{"compound": "Mg2AgAu", "space_group": "P4/mmm", "method": "PBE", "remark": "doubtful: the cell and its end members may not have kept one structure", "ΔE_mix vs. Pm-3m MgAg and Pm-3m MgAu [meV/atom]": -4.826}